DFT results

With DFT (r2SCAN), we obtain for Cs<sub>2</sub>W<sub>3</sub>O<sub>12</sub>Te (space group P6<sub>3</sub>, hexagonal) a cell volume V of 585.4 Å³ and a number of atoms in the cell of 36.
With DFT (r2SCAN), we obtain for V<sub>2</sub>NbTaC<sub>2</sub> (space group P3m1, trigonal) a volume of the conventional unit cell of 74.56 Å³, a number of atoms in the cell of 6 and a volume per atom of 12.43 Å³.
Calculations on Zn<sub>9</sub>Pd<sub>3</sub>Ba (space group C2/m, monoclinic) with DFT (r2SCAN) yield a conventional cell volume of 436.0 Å³ and a number of atoms in the cell of 26.
Calculations on rock-salt ScSe (space group Fm-3m) with PET-OMat-S (machine-learned potential) yield a volume of the conventional unit cell of 164.7 Å³ and a number of atoms in the cell of 8.
With MACE-MPA-0 (machine-learned potential), we obtain for Al<sub>6</sub>MnGe<sub>2</sub> (space group P-62m, hexagonal) a cell volume (Z = 1) of 142.7 Å³.
Calculations on InCdLiSe<sub>3</sub> (space group Cm, monoclinic) with MACE-MPA-0 (machine-learned potential) yield a cell volume V (Z = 2) of 335.4 Å³ and a volume per atom of 27.95 Å³.
With DFT (PBEsol), we obtain for Mg5Zn3S8 (space group Pm) a volume of the conventional unit cell of 340.1 Å³, a number of formula units Z of 1 and a volume per atom of 21.25 Å³.
Calculations on MoW<sub>2</sub>GeSi<sub>5</sub> (space group Cm, monoclinic) with DFT (PBEsol) yield a unit cell volume of 245.4 Å³, a number of atoms in the cell of 18 and a volume per atom of 13.64 Å³.
Calculations on HfS<sub>2</sub>Br<sub>2</sub> (space group C2/m, monoclinic) with HSE06+D3 yield a volume of the conventional unit cell (20 atoms) of 533.2 Å³.
Calculations on PtMnMgCuSe<sub>4</sub> (space group R3m, rhombohedral) with r²SCAN+rVV10 yield a unit cell volume (hexagonal axes, 48 atoms) of 945.1 Å³ and a volume per atom of 19.69 Å³.
Calculations on KBrCl<sub>2</sub> (space group Pbca, orthorhombic) with r²SCAN+rVV10 yield a volume of the conventional unit cell of 465.0 Å³ and a number of atoms in the cell of 16.
Calculations on Zr2N (space group P42/mnm) with DFT (PBEsol) yield a unit cell volume of 94.49 Å³ and a number of formula units Z of 2.
Calculations on Sn<sub>3</sub>S<sub>13</sub> (space group Cm, monoclinic) with DFT (r2SCAN) yield a conventional cell volume (Z = 2) of 838.1 Å³.
With r²SCAN+U, we obtain for Mn<sub>3</sub>TiSb<sub>2</sub>P<sub>6</sub>O<sub>24</sub> (space group P1, triclinic) a unit cell volume of 467.3 Å³, a number of formula units Z of 1 and a volume per atom of 12.98 Å³.
With mBEEF, we obtain for V<sub>2</sub>SiMoC<sub>4</sub> (space group P3m1, trigonal) a cell volume V of 91.66 Å³ and a number of formula units Z of 1.
Calculations on SnNbCa<sub>2</sub>O<sub>6</sub> (space group P4/mmm, tetragonal) with SevenNet-l3i5 (machine-learned potential) yield a volume of the unit cell (Z = 1) of 134.8 Å³.
With DFT (r2SCAN), we obtain for Ba2GdCmO6 (space group Fm-3m) a volume of the conventional unit cell (40 atoms) of 670.8 Å³.
With MACE-MPA-0 (machine-learned potential), we obtain for alpha-WO<sub>3</sub> (space group P4/nmm, tetragonal) a volume of the conventional unit cell (Z = 2) of 115.7 Å³ and a volume per atom of 14.46 Å³.
With DFT (r2SCAN), we obtain for AlNi<sub>3</sub>Mn<sub>4</sub> (space group Imm2, orthorhombic) a unit cell volume of 198.7 Å³ and a number of atoms in the cell of 16.
With DFT (r2SCAN), we obtain for Ti<sub>2</sub>FeCoLa<sub>4</sub>Ge<sub>2</sub>N<sub>6</sub> (space group P-4m2, tetragonal) a cell volume V (16 atoms) of 254.6 Å³.
Calculations on AlIn<sub>5</sub> (space group C2/m, monoclinic) with DFT (PBEsol) yield a cell volume V (12 atoms) of 289.9 Å³ and a volume per atom of 24.16 Å³.
Calculations on L12 Al<sub>3</sub>Li with optB88-vdW yield a conventional cell volume of 67.15 Å³ and a number of formula units Z of 1.
With GAM, we obtain for InSe (space group I4/mmm) a cell volume of 287.4 Å³ and a number of formula units Z of 4.
Calculations on NaCl-type SnTe with r²SCAN+rVV10 yield a unit cell volume of 253.8 Å³, a number of formula units Z of 4 and a volume per atom of 31.73 Å³.
Calculations on AlGa<sub>2</sub>N<sub>3</sub> (space group Cm, monoclinic) with MACE-MPA-0 (machine-learned potential) yield a unit-cell volume of 272.6 Å³, a number of atoms in the cell of 24 and a volume per atom of 11.36 Å³.
With DFT (r2SCAN), we obtain for VNa<sub>4</sub>O<sub>4</sub>F (space group P2<sub>1</sub>, monoclinic) a cell volume of 297.0 Å³ and a number of atoms in the cell of 20.
Calculations on As2Cu2Lu (space group #164) with DFT (PBEsol) yield a unit-cell volume (Z = 1) of 87.37 Å³.
Calculations on TlHgCsCl<sub>6</sub> (space group P312, trigonal) with DFT (r2SCAN) yield a unit cell volume of 318.5 Å³ and a number of atoms in the cell of 9.
With DFT (PBEsol), we obtain for WVO<sub>2</sub> (space group R-3m, rhombohedral) a cell volume V (hexagonal axes, Z = 3) of 125.7 Å³.
With DFT (r2SCAN), we obtain for Y<sub>4</sub>Te<sub>4</sub>I (space group I4/m, tetragonal) a unit cell volume of 575.5 Å³ and a number of formula units Z of 2.
Calculations on SnCoCu<sub>2</sub>S<sub>4</sub> (space group I-42m, tetragonal) with DFT (PBE) yield a conventional cell volume of 314.9 Å³ and a number of atoms in the cell of 16.
With DFT (r2SCAN), we obtain for GdBaF<sub>5</sub> (space group C2/c, monoclinic) a unit cell volume of 430.4 Å³ and a number of formula units Z of 4.